Computed values

Compound	Space group	Case	Method	Remark	Result	experimental value
Sc2ON	I41/amd	-	DFT (PBEsol)	-	intrinsic (phonon-limited) resistivity along the easy transport direction at 300 K 9.86 μΩ cm; resistivity anisotropy ρ_max/ρ_min 1.30; phonon contribution to the electrical resistivity at 77 K (Ziman formula) 0.32 μΩ cm; phonon-limited TCR at 300 K 0.50 % per K; Drude relaxation time at 300 K 13.9 fs; Drude plasma frequency ω_p from PBEsol 5.75 eV	-
BiSbSeTe2	-	two-dimensional structure, 180°-twisted bilayer, Te-on-Se stacking	r2SCAN+D3(BJ)	doubtful	E_vac − E_VBM 5.04 eV	-
CaCuBi	P6_3/mmc	-	r2SCAN meta-GGA	-	volume 24.8 Å^3/atom	-
LiCu2	P6/mmm	-	LDA (VWN)	-	electronic DOS in a window of about ±0.2 eV centered on the Fermi energy 0.278 states/eV per atom; average Fermi velocity 9.903 10⁵ m/s	-
TlI-type AgCl	Cmcm	-	r2SCAN+rVV10	-	theoretical E_gap 1.01 eV	AgCl (Fm-3m): band gap 3.25 eV (indirect)
VIr3	I4/mmm	-	DFT (PBE)	-	bulk elastic modulus 318 GPa	-
HfNbOs2	Fm-3m	(110) surface	r2SCAN meta-GGA	-	work function φ 4.50 eV	-
HgNbS2	Pmc2_1	-	r2SCAN+rVV10, from the optical spectrum	-	plasma frequency ω_p of the free electrons 3.14 eV	-
CsBeNbO4	P2_1	-	r2SCAN meta-GGA	-	net magnetic moment μ 0.00 μB per atom	-
CuI (dopant: Se, doping density: 10^19.25/cm³, growth: 350 °C at anion share 0.6)	-	-	VASP (PBEsol with hybrid band edges)	-	log₁₀ of the hole density in cm⁻³ 18.77; decimal logarithm of the compensation charge density in cm⁻³ 19.01; decimal logarithm of the solubility in atoms per cubic centimetre 16.79; supersaturation of the dopant 0.159 eV	-
hexagonal Tb(OH)3	-	-	r2SCAN meta-GGA	-	crystal density 5.75 g/cm³; formation energy ΔE_cp relative to the most competing phases -24 meV per atom	density 5660 kg/m³ (hexagonal)
Cs2InAlF6	Fm-3m	gap: HSE06, wavelength: 193, thickness: 500	r2SCAN with independent particles and HSE06's gap, where absorption reaches 1 per μm	by direct transitions alone, 0.24 eV above the indirect gap	E(α = 1 μm⁻¹) 5.73 eV	-
Ca2NiHg	Cmcm	-	r2SCAN meta-GGA	the magnetic order is undecided	net magnetic moment μ 0.00 μB per atom	-
TbNi3CuSn(0001)	R3m	-	RPBE	-	non-dissociative CO adsorption energy with the RPBE functional -1.70 eV	-
PtGaAl	F-43m	wavelength: 633, thickness: 10	DFT (PBEsol)	-	⟨σ_abs⟩/V over the 700–1350 nm band for a small sphere in H₂O 1.6 μm² per μm³; imaginary part of the interband dielectric function averaged over 800–2500 nm 21.8	-
KNaTi2O5	Cm	-	r2SCAN meta-GGA	-	crystal density 2.96 g/cm³; formation energy ΔE_cp relative to the most competing phases 39 meV per atom; cohesive energy E_c 5.71 eV per atom	-